| crystal | symmetry | theory | result |
|---|---|---|---|
| V2Ni3Pt | Pmm2 | r²SCAN | energy above hull (E_hull) 47 meV per atom; cohesive energy (E_coh) 5.16 eV atom⁻¹; N(EF) 0.74 per eV per atom; band-structure Sommerfeld coefficient γ_band 10.50 mJ/(mol K²); mass per unit volume 10.88 g/cc; formation energy with SOC -0.327 eV atom⁻¹ |
| InPSeS3 | P1 | r²SCAN+rVV10 | phonon entropy Sph(50 K) 27.0 J/(mol K); phonon entropy Sph(100 K) 68.4 J/(mol K); phonon entropy Sph(200 K) 135.6 J/(mol K); phonon entropy Sph(298 K) 184.8 J/(mol K); phonon entropy Sph(600 K) 282.0 J/(mol K); phonon entropy Sph(1000 K) 356.4 J/(mol K) |
| Sc8CoCu2 | C2/m | r²SCAN | energy above hull (E_hull) 2 meV per atom; cohesive energy (E_coh) 4.23 eV atom⁻¹; N(EF) 0.53 per eV per atom; band-structure Sommerfeld coefficient γ_band 13.8 mJ/(mol K²); mass per unit volume 4.12 g/cc |
| YFe4Sn6 | I-42m | PBEsol+DMFT | Sommerfeld coefficient γ 78.65 mJ/(mol K²) |